First-principles data

| compound | space group | system | theory | surface ionization energy [eV] |
|---|---|---|---|---|
| scheelite-type ScVO4 | I41/a | (001) surface, 7.9 Å film | HISS | 9.60 |